Compound	Space group	Method	Result
ScIn₂N₃	P3m1, #156	r2SCAN	enthalpy of formation -0.7 eV per atom
TaNbAuC	R3m, #160	r2SCAN	modulus of the niobium nuclear quadrupole coupling e²Qq/h 21.1 MHz; highest ν_NQR(Nb) 3.51 MHz; C quadrupolar asymmetry parameter η_Q 0.00
LaRuRhB₂	F222, #22	r2SCAN	enthalpy of formation -0.7 eV per atom
Ge13Sb13Te32	P1	r2SCAN+rVV10	enthalpy of formation 0.0 eV per atom